Task: estimate the r2SCAN result for CaSc2TiO6 (R3).
Answer: max. EO coefficient r$_{ij}$ 5.13 pm/V, largest product of the cubed refractive index and the Pockels coefficient 49.4 pm/V and max. EO figure of merit n³r/ε$_{r}$ (ε$_{r}$ parallel to the field) 2.38 pm/V